Computed values

- K1 O8 (space group P1): r2SCAN+rVV10 in-plane hole effective mass m*h,∥ 2.3 m₀, hole density-of-states effective mass 2.8 m₀, hole effective density of states (Nv) at 300 K 1.2e+20 per cm³, energy offset ΔE to the next same-spin valence band 2.63 eV, splitting between the highest spin-up and highest spin-down valence states 1.10 eV